First-principles data

We ran SCAN0 on Al2 P1 Sb1 [P3m1] and found that its cell volume is 97.24 Å³, its number of formula units Z is 1 and its volume per atom is 24.31 Å³. When Ba2 O6 Ti1 Zr1 [P4/mmm] is calculated with PBEsol, the cell volume is 135.9 Å³ and the number of atoms in the cell is 10. We ran PBE+D3(BJ) on Hf1 S10 Sn4 [C2/m] and found that its cell volume (Z = 2) is 671.8 Å³ and its volume per atom is 22.39 Å³. We ran r2SCAN on Ca1 Cd1 O4 Si1 [Pnma] and found that its cell volume (28 atoms) is 377.4 Å³. We ran r2SCAN+U on Mo3 O12 Sr4 Ti1 [P2/m] and found that its cell volume is 252.2 Å³ and its number of atoms in the cell is 20. When Co3 Ga1 Nb2 [P6<sub>3</sub>/mmc] is calculated with PBE, the cell volume is 160.4 Å³ and the number of atoms in the cell is 12. When F2 O5 Th3 [R-3m] is calculated with r2SCAN, the cell volume (hexagonal axes) is 841.2 Å³, the number of atoms in the cell is 60 and the volume per atom is 14.02 Å³. When β-brass (CuZn) is calculated with LDA, the cell volume (2 atoms) is 23.67 Å³. We ran LDA on InGaAl2N4 [Pm] and found that its cell volume (8 atoms) is 93.18 Å³ and its volume per atom is 11.65 Å³. When Ag [R-3m] is calculated with EAM (force field), the cell volume (hexagonal axes, 9 atoms) is 153.9 Å³. We ran LDA on wurtzite GaP [P63mc] and found that its cell volume (4 atoms) is 80.25 Å³ and its volume per atom is 20.06 Å³. We ran SevenNet-l3i5 (machine-learned potential) on Li2 S4 Si1 Zn1 [C2] and found that its cell volume (16 atoms) is 317.4 Å³.